First-principles data

With GGA-PBEsol, we obtain for 4H-Ag (P63/mmc) a unit-cell volume of 66.79 Å³, a number of atoms in the cell of 4 and a volume per atom of 16.70 Å³.
Calculations on V6AlSb (Pm-3, No. 200) with GGA-PBE yield a unit-cell volume of 115.9 Å³, a number of atoms in the cell of 8 and a volume per atom of 14.49 Å³.